## monoclinic C$_4$H$_{10}$Hg$_2$O$_6$P$_2$ in P2$_1$/c, #14
r2SCAN+rVV10 and r2SCAN results
wavenumber of the most intense infrared band: 2835 1/cm
intensity of the strongest IR band: 4320 km/mol
total IR intensity: 15572 km/mol
highest polar longitudinal optical phonon frequency: 3072 1/cm

## SnSe2 on HfSe3
r2SCAN+rVV10 results
interlayer binding energy per unit area: 14.39 meV/Å^2
interlayer spacing: 3.544 Å
interface dipole energy: 0.092 eV

## BaTe4O9 in C2/c
DFT-r2SCAN results
bulk elastic modulus: 34 GPa

## CuLuO₄Zn₂ in P3̄m1, (112̄1)-oriented surface
DFT-r2SCAN results
surface energy per unit area: 1.21 J/m²